Crystal	Functional	Remark	Phonon entropy at room temperature [k_B per atom]	Zero-point energy [meV per atom]
melt-quenched amorphous ZrO2-La2O3-HfO2-TiO2 (13.6 mol% HfO2, 13.6 mol% TiO2 and 13 mol% La2O3, balance ZrO2)	r2SCAN+rVV10	a learned potential made the glass	2.47	64.9
melt-quenched amorphous Al0.39B0.32Si0.29O0.67N0.65	r2SCAN+rVV10	a learned potential made the glass	1.34	111
amorphous Si65Al18Ti11Zr6 oxide	r2SCAN+rVV10	a learned potential made the glass	1.80	97.0
a-Mo44B26Zn18Al12	r²SCAN	a learned potential made the glass	3.03	52.1
amorphous Sb16Te76Se8	r2SCAN+rVV10	a learned potential made the glass	6.13	16.5
a-Co89P6B5	r²SCAN	a learned potential made the glass; some cells are partly ordered	3.42	39.9
melt-quenched amorphous Te38Se32Ge30	r2SCAN+rVV10	a learned potential made the glass	5.28	24.0
melt-quenched amorphous Si0.53Ca0.23B0.16Y0.08O0.84N0.54	r2SCAN+rVV10	a learned potential made the glass	1.78	98.1